With r2SCAN meta-GGA, we obtain for NaBC4O8 in Cmcm a specific heat at constant volume at 298 K of 0.911 J/(g K).
Calculations on La3MnAlSe7 in P63 with r²SCAN+rVV10 yield a specific heat at constant volume at 298 K of 0.271 J/(g K).
Calculations on Li14P2O3N6 in P-3 with r2SCAN meta-GGA yield a specific heat at constant volume at 298 K of 1.40 J/(g K).
With r2SCAN meta-GGA, we obtain for Ca2ZrSi4O12 in P21/m a specific heat at constant volume at 298 K of 0.667 J/(g K).